According to r²SCAN+rVV10, KLaO4V (P2_1/m, no. 11) has a unit-cell volume of 243.9 Å³, a number of formula units Z of 2 and a volume per atom of 17.42 Å³. At the r²SCAN+rVV10 level, Ge3O8Si (Pmmm, no. 47) shows a cell volume of 107.8 Å³ and a number of formula units Z of 1. At the r2SCAN level, Hg2Na10O7 (C2, no. 5) shows a cell volume of 579.1 Å³ and a number of atoms in the cell of 38. At the AM05 level, NaAl11O17 (sodium β-alumina) (P6_3/mmc, no. 194) shows a cell volume (Z = 2) of 619.4 Å³. At the PBEsol level, TiSiO4 (titanium orthosilicate) (Cmmm, no. 65) shows a unit cell volume (12 atoms) of 109.7 Å³. At the LDA level, MgO2Zn (Pna2_1, no. 33) shows a volume of the unit cell of 186.3 Å³ and a number of formula units Z of 4. According to HISS, CaMgTi4O8 (Amm2) has a cell volume V (Z = 2) of 285.1 Å³. According to r2SCAN, Ir4GaAl3 (I4/mmm) has a cell volume V (16 atoms) of 216.2 Å³.